B3 Ir6 Pt1 (space group P-6m2, hexagonal) / PBEsol / V/N 12.0 A^3/atom
Au2 In1 Li4 Sn1 (space group P-4m2, tetragonal) / r2SCAN / magnetic moment 0.00 μ_B/atom